As₄CaGa₂Sr₂ in C2/m by DFT (r2SCAN) -> cell volume V 456.2 Å³, number of formula units Z 2
Ge₂Pd₃Si₂Zr in Pm by MACE-MPA-0 (machine-learned potential) -> cell volume V 134.0 Å³, number of formula units Z 1
BaZn(BO3)F in P-6 by DFT (r2SCAN) -> cell volume V (7 atoms) 95.27 Å³
Al₅As₆In in Pm by DFT (r2SCAN) -> cell volume V (Z = 1) 284.4 Å³
CaNiSb2 in P4/nmm by DFT (r2SCAN) -> cell volume V (Z = 2) 187.1 Å³
BaO₆SeSrZn in F4̄3m by HSEsol -> cell volume V 471.2 Å³, number of formula units Z 4
Bi2RuAlO6 in P4/mmm by SevenNet-l3i5 (machine-learned potential) -> cell volume V (10 atoms) 117.8 Å³, volume per atom 11.78 Å³
La2IrPd in Amm2 by hybrid DFT (HSE06) -> cell volume V 196.6 Å³, number of atoms in the cell 8
Ag₂S₃ in Fdd2 by DFT (r2SCAN) -> cell volume V 944.4 Å³, number of formula units Z 8
CoPdSi₂ in P2₁/m by DFT (PBE) -> cell volume V 106.8 Å³, number of formula units Z 2, volume per atom 13.35 Å³
Co₃FeMnNi₂Pd in P1̄ by DFT (PBEsol) -> cell volume V (8 atoms) 90.36 Å³
lonsdaleite-type Sn by optB86b-vdW -> cell volume V 143.1 Å³, number of atoms in the cell 4